Q: What does r²SCAN give for KVO2(SO4)·3H2O (space group P21)?
A: The effective mass of electrons at an angle of 2° to the crystallographic a axis is 2.3 m₀, the me* along b is 19 m₀ and the effective electron mass at 2° to the ab-plane normal is 46 m₀.

Task: estimate the r2SCAN with HSE06 band edges result for TiAl2 on AlP(110) (remark: this method failed its lab check).
Answer: n-type SBH 0.53 eV and p-type SBH 1.72 eV

Q: What does HSE give for zirconium at the indium position in zinc-blende InP (remark: further charges may be stable)?
A: The charge-state transition level (+/0) under the CBM is 0.00 eV.

Task: estimate the r2SCAN with HSE06 band edges result for Fe on Ga's site in zinc-blende GaAs (space group F-43m) (in the growth that favours it most).
Answer: defect formation energy of the +1 charge state for EF at the valence band edge 1.51 eV, defect formation energy of the 0 charge state for EF at the valence band edge 0.91 eV, defect formation energy of the -1 charge state for EF at the valence band edge 1.57 eV and defect formation energy of the -2 charge state for EF at the valence band edge 3.09 eV